First-principles data

Compound  Space group  Theory  Calculated band gap [eV]
MoCu2Al  P4/mmm  r2SCAN  0.00